| compound | symmetry | functional | remark | result |
|---|---|---|---|---|
| Zr₃Pt₄As₄ | I4̄2m | vdW-DF3-opt1 | doubtful: it includes the strain energy of another functional's geometry | ΔHf -0.79 eV atom⁻¹ |
| PtAu₄Zn₅ | P4/mmm | DFT-r2SCAN | - | unscreened Drude plasma frequency ħω_p 8.29 eV; unscreened plasma energy (minimum over polarisation directions) 7.94 eV; −ε1/ε2 at 633 nm 2.2; solar absorptivity of the opaque material 19 %; fraction of daylight transmitted by a 10-nm-thick film 38 %; width of the hyperbolic region 0.00 eV |
| In₃Sn₄Te₈ | C2/m | r²SCAN+rVV10 | - | intraband plasma frequency 2.78 eV; root-mean-square Fermi velocity 5.00 ×10⁵ m/s; product of electrical resistivity ρ and carrier mean free path λ 35.4 ×10⁻¹⁶ Ω m²; smallest intraband plasma frequency 2.50 eV; highest plasma frequency ωp in any direction 2.99 eV; figure of merit ρλ along the optimal transport axis 31.2 ×10⁻¹⁶ Ω m² |
| Mg₂ZnMoO₆ | R3 | DFT-r2SCAN | - | max. polar LO freq. 844 cm^-1 |